We ran PBEsol+DMFT on Zr4MoC4 [I4/m] (remark: doubtful: differences from other cells or methods may come from unequal k-meshes, smearings or other settings) and found that its Sommerfeld constant is 9.639 mJ/(mol K²).
We ran PBEsol+DMFT on triclinic Mn$_2$As$_3$P$_5$ [P1, no. 1] and found that its Sommerfeld constant is 2.15 mJ/(mol K²).
When cubic Ti$_4$Pt$_4$SnSi$_3$ [P-43m, no. 215] is calculated with DFT (r2SCAN), the orientation-averaged linear thermal expansion coefficient α$_L$(300 K) is 6.605 ppm/K, the thermodynamic Grüneisen parameter γ$_{th}$ at 300 K is 1.602, the C$_p$(300 K) is 273.1 J/(mol K) and the S(298.15 K) is 333.2 J/(mol K).
We ran DFT (r2SCAN) on tetragonal Cu$_3$AsSe$_4$ [I-42m, no. 121] and found that its energy above the convex hull is 0.0 meV per atom, its crystal binding energy relative to isolated atoms is 3.28 eV atom⁻¹, its density of states at the Fermi level is 0.24 per eV per atom, its γ$_{bare}$ is 4.48 mJ/(mol K²) and its ρ$_{calc}$ is 5.64 g/cc. Experimentally, it has a density of 5.61 g/cm³.
We ran DFT (r2SCAN) on α-tin (Sn) and found that its heat capacity at 50 K and constant volume is 11.2 J/(mol K), its heat capacity at 100 K and constant volume is 18.9 J/(mol K), its heat capacity at 200 K and constant volume is 23.1 J/(mol K), its heat capacity at 298 K and constant volume is 24.1 J/(mol K), its heat capacity at 600 K and constant volume is 24.7 J/(mol K) and its heat capacity at 1000 K and constant volume is 24.9 J/(mol K). In the lab, it shows a heat capacity of 6.16 cal/(mol K) (α (grey tin)).
We ran DFT (r2SCAN) on tetragonal La$_2$MgAg$_3$Al$_4$ [P-4m2, no. 115] and found that its energy above the convex hull is 58 meV per atom, its crystal binding energy relative to isolated atoms is 3.61 eV atom⁻¹, its density of states at the Fermi level is 0.51 per eV per atom, its γ$_{bare}$ is 12.1 mJ/(mol K²) and its ρ$_{calc}$ is 5.56 g/cc.
We ran DFT (r2SCAN) on ThMn12-type YFe$_{12}$ and found that its energy above the convex hull is 33 meV per atom, its crystal binding energy relative to isolated atoms is 4.60 eV atom⁻¹, its density of states at the Fermi level is 0.63 per eV per atom, its γ$_{bare}$ is 19.5 mJ/(mol K²) and its ρ$_{calc}$ is 7.35 g/cc.
When triclinic Tl$_2$ReTcS$_4$ [P1, no. 1] (temperature: 300) is calculated with self-consistent phonons (a learned potential corrected by r2SCAN+rVV10, on DFT's structure as the potential relaxed it when warm), the vibrational free energy at 300 K from SCPH with an r2SCAN-corrected potential is -24.0 meV per atom, the SCPH vibrational entropy S$_{vib}$ at 300 K (r2SCAN-corrected potential) is 282.4 J/(mol K) and the degree of anharmonicity σ at 300 K from SCPH with a machine-learned potential corrected to r2SCAN, neglecting zero-point vibrations is 0.18.
We ran PBEsol+DMFT on orthorhombic IrCo$_5$Al$_2$ [Amm2, no. 38] and found that its Sommerfeld constant is 77.488 mJ/(mol K²).
When SrNi2RuGa4 [R-3m] is calculated with DFT (r2SCAN), the energy above the convex hull is 67 meV per atom, the crystal binding energy relative to isolated atoms is 4.00 eV atom⁻¹, the density of states at the Fermi level is 0.47 per eV per atom, the γ$_{bare}$ is 8.88 mJ/(mol K²) and the ρ$_{calc}$ is 7.13 g/cc.
When m = 4 monophosphate tungsten bronze W$_2$O$_4$(PO$_4$) is calculated with r2SCAN+U, the energy above the convex hull is 0.0 meV per atom, the density of states at the Fermi level is 0.07 per eV per atom, the γ$_{bare}$ is 1.6 mJ/(mol K²), the ρ$_{calc}$ is 5.73 g/cc and the density of states at the Fermi energy including spin-orbit interaction is 0.07 per eV per atom.
We ran DFT (r2SCAN) on orthorhombic Th$_2$RhB$_{10}$ [Pbam, no. 55] and found that its energy above the convex hull is 0.0 meV per atom, its crystal binding energy relative to isolated atoms is 6.75 eV atom⁻¹, its density of states at the Fermi level is 0.18 per eV per atom, its γ$_{bare}$ is 5.3 mJ/(mol K²), its ρ$_{calc}$ is 8.17 g/cc and its DFT+SOC formation energy is -0.654 eV atom⁻¹.